Calculated properties

formula & symmetry & functional & magnitude of the VBM offset between spin channels [eV] \\
\hline
Fr3O8S2 & C2/m, no. 12 & DFT-r2SCAN & 0.25 \\
BGdO5Si & P31, no. 144 & DFT-r2SCAN & 0.01 \\